First-principles data

compound	space group	theory	cell volume V (4 atoms) [Å³]	volume per atom [Å³]
AlGaP2	No. 156	r2SCAN+rVV10	80.98	20.25